First-principles data

perovskite cesium cadmium fluoride / DFT-PBEsol / conventional cell volume: 89.12 Å³ / number of atoms in the cell: 5 / volume per atom: 17.82 Å³